Calculated properties

DFT (LDA) run on MoOBr2I2 (C2/m, #12), +1.5% biaxial strain in the (001) plane finished: electronic density of states near the Fermi level (within about 0.2 eV) = 0.274 states/eV per atom, E_strained − E_unstrained = 5.398 meV/atom, half-trace of the in-plane stress tensor (compression negative) = 2.185 GPa
DFT-PBEsol run on GaNi2Co (P4/mmm, #123), -3% uniaxial strain along [001], other dimensions held finished: electronic density of states near the Fermi level (within about 0.2 eV) = 1.092 states/eV per atom, average Fermi velocity = 2.088 10⁵ m/s, electron spin polarization in an energy window around EF = -67.19 %, largest atomic spin magnetic moment = 1.219 μ_B, E_strained − E_unstrained = 9.325 meV/atom, uniaxial stress (+ tensile, − compressive) = -9.197 GPa
DFT-PBEsol run on ZnRuBa2O6 (Fm-3m, #225), +1% uniaxial strain along [111] (remark: not the ground state) finished: electronic density of states near the Fermi level (within about 0.2 eV) = 0.518 states/eV per atom, electron spin polarization in an energy window around EF = 87.16 %, largest atomic spin magnetic moment = 1.026 μ_B, E_strained − E_unstrained = 0.776 meV/atom, uniaxial stress (+ tensile, − compressive) = 1.928 GPa
vdW-DF-cx run on Ti5C3P2 (R-3m, #166) finished: electronic density of states near the Fermi level (within about 0.2 eV) = 0.513 states/eV per atom